Calculated properties

[DFT (r2SCAN)] La2MnRh2 [Immm]: energy above hull (E_hull) = 40 meV per atom, cohesive energy (E_coh) = 5.00 eV per atom, total density of states (TDOS) at E_F = 0.72 per eV per atom, Sommerfeld parameter γ from the bare DOS at E_F = 8.45 mJ/(mol K²), density = 8.04 g cm⁻³
[DFT (r2SCAN)] AgZn5Ga2 [I4/mmm]: energy above hull (E_hull) = 99 meV per atom, cohesive energy (E_coh) = 1.91 eV per atom, total density of states (TDOS) at E_F = 0.28 per eV per atom, Sommerfeld parameter γ from the bare DOS at E_F = 5.28 mJ/(mol K²), density = 7.55 g cm⁻³